Calculated properties

- YCoC2 [Amm2]: r²SCAN line resistivity at 8 nm linewidth and 300 K (square cross-section, r2SCAN) 72.0 μΩ·cm